Computed values

Crystal & Symmetry & Theory & Result \\
\hline
trigonal CaP2Zn2 & P-3m1, trigonal & DFT (r2SCAN) & unit cell volume 95.02 Å³; number of atoms in the cell 5 \\
AuCu & P-6m2 & DFT (LDA) & unit cell volume 28.66 Å³; number of atoms in the cell 2 \\
tetragonal AlW & P4/nmm, tetragonal & PET-OMAD-S (machine-learned potential) & unit cell volume (4 atoms) 60.71 Å³ \\
rhombohedral S3SnZn & R-3, rhombohedral & DFT (LDA) & unit cell volume (hexagonal axes) 608.4 Å³; number of atoms in the cell 30 \\
tetragonal Al2CoYZn & I4mm, tetragonal & DFT-PBEsol & unit cell volume 168.9 Å³; number of atoms in the cell 10 \\
zinc-blende HfC & F-43m & DFT-PBE & unit cell volume (8 atoms) 128.1 Å³ \\
Sr2ZrPdO6 & Fm-3m & DFT (LDA) & unit cell volume 501.1 Å³; number of formula units Z 4; volume per atom 12.53 Å³ \\
rhombohedral Li3N5W3 & R3m, rhombohedral & DFT (r2SCAN) & unit cell volume (hexagonal axes) 306.2 Å³; number of formula units Z 3; volume per atom 9.280 Å³ \\
monoclinic GePdPt7Si7 & Pm, monoclinic & DFT (r2SCAN) & unit cell volume (Z = 1) 243.4 Å³ \\
hexagonal AuBa4Co2Zn & P-6m2, hexagonal & r2SCAN+rVV10 & unit cell volume (8 atoms) 288.4 Å³ \\
BaPtSn2Si & I4mm & SevenNet-0 (machine-learned potential) & unit cell volume (10 atoms) 248.7 Å³ \\
orthorhombic Ag2Mn3O8Sn & Cmc21, orthorhombic & PBE+U & unit cell volume 697.2 Å³; number of atoms in the cell 56 \\
corundum-type In2O3 & R-3c & DFT-PBEsol & unit cell volume (hexagonal axes) 380.1 Å³; number of atoms in the cell 30; volume per atom 12.67 Å³ \\
rhombohedral tantalum(IV) sulfide (TaS2) & R-3m, rhombohedral & PBE+D3(BJ) & unit cell volume (hexagonal axes, Z = 6) 337.7 Å³; volume per atom 18.76 Å³ \\
orthorhombic CaGaPt2Sr & Imm2, orthorhombic & r2SCAN+SOC & unit cell volume (10 atoms) 223.7 Å³ \\
tetragonal AgCdNaO4Pb & I-4, tetragonal & DFT-PBEsol & unit cell volume (16 atoms) 266.1 Å³; volume per atom 16.63 Å³ \\